Simulation summary

1. galena (lead(II) sulfide), P = 1 GPa: AM05 hole eff. mass (directional harmonic avg.) 0.116 mₑ; vs expt.: PbS (halite, Fm-3m) at ambient pressure: hole mass = 0.1 m_e (density-of-states)
2. 3C-silicon carbide, uniaxial [110] strain of -1%: rSCAN hole eff. mass (directional harmonic avg.) 0.472 mₑ; vs expt.: unstrained SiC (3C, F-43m): hole mass = 0.45 m_e
3. YGaN2 (P-4m2): rSCAN hole eff. mass (directional harmonic avg.) 1.414 mₑ
4. delafossite YCuO2 (R-3m): DFT-r2SCAN (remark: doubtful) hole eff. mass (directional harmonic avg.) 4.355 mₑ
5. rocksalt potassium hydride: DFT-PBE hole eff. mass (directional harmonic avg.) 1.236 mₑ, VRH shear modulus G 10.61 GPa, aggregate Young's modulus Y (VRH) 25.35 GPa, elastic stiffness c11 28.63 GPa, elastic stiffness c12 6.46 GPa, elastic stiffness c44 10.30 GPa
6. MgZnO2 (P3m1), uniaxial [0001] strain of +1.5%: DFT-PBEsol (remark: doubtful) hole eff. mass (directional harmonic avg.) 0.748 mₑ
7. CuBiO2 (Immm): LAK hole eff. mass (directional harmonic avg.) 1.514 mₑ
8. ferroelectric LN, P = 4 GPa: AM05 (remark: doubtful) hole eff. mass (directional harmonic avg.) 1.764 mₑ